According to PET-OMAD-S (machine-learned potential), ordered Cd0.8Zn0.2Te [R3m] has a cell volume (hexagonal axes, 30 atoms) of 989.5 Å³ and a volume per atom of 32.98 Å³.

According to DFT-PBEsol, Ba2Sr2SiGeS8 [Pm] has a unit cell volume of 356.7 Å³ and a number of formula units Z of 1.

According to DFT (LDA), RbYS2 [R-3m] has a cell volume (hexagonal axes, 12 atoms) of 305.4 Å³.

At the DFT-PBE level, YbPtIn2 [Cmcm] shows a unit-cell volume (Z = 4) of 367.2 Å³.

At the DFT-r2SCAN level, Cu2ZnSiSe2S2 [C2] shows a volume of the unit cell (Z = 2) of 311.4 Å³.

According to MS0, LiCaCl3 [R3c] has a unit cell volume (hexagonal axes) of 712.4 Å³, a number of atoms in the cell of 30 and a volume per atom of 23.75 Å³.

According to DFT-r2SCAN, beryllium chromate [I-4] has a unit-cell volume (12 atoms) of 178.2 Å³.

According to DFT-r2SCAN, elemental tin [Cmce] has a unit cell volume (32 atoms) of 1108 Å³.

At the DFT-r2SCAN level, Zn4MnS5 [P3m1] shows a unit-cell volume of 399.2 Å³, a number of formula units Z of 2 and a volume per atom of 19.96 Å³.

At the r²SCAN+rVV10 level, SiTeSe [I212121] shows a volume of the conventional unit cell of 353.6 Å³, a number of formula units Z of 4 and a volume per atom of 29.47 Å³.

According to HSEsol, Li2BaSiSe4 [Ama2] has a volume of the unit cell (64 atoms) of 1607 Å³.

According to DFT-r2SCAN, LuGaAl [P-6m2] has a unit cell volume of 57.12 Å³, a number of atoms in the cell of 3 and a volume per atom of 19.04 Å³.

According to DFT (LDA), YCoP2 [I-4m2] has a volume of the unit cell (8 atoms) of 125.6 Å³.

At the DFT-r2SCAN level, ErPdBi [F-43m] shows a volume of the conventional unit cell of 297.0 Å³, a number of formula units Z of 4 and a volume per atom of 24.75 Å³.

According to DFT-PBEsol, Cu3TeS3F [R3m] has a unit cell volume (hexagonal axes) of 432.6 Å³ and a number of atoms in the cell of 24.

According to PET-OMat-S (machine-learned potential), PtIr2NiSi4 [Pm] has a volume of the unit cell of 114.4 Å³ and a number of formula units Z of 1.